DFT results

crystal & space group & method & result \\
\hline
BeSc$_{2}$S$_{4}$ & P$\bar{3}$m1 & r²SCAN & volume of the unit cell 269.8 Å³; number of atoms in the cell 14; volume per atom 19.27 Å³ \\
Nb$_{2}$AsP & Cm & r²SCAN & volume of the unit cell 267.8 Å³; number of formula units Z 4; volume per atom 16.74 Å³ \\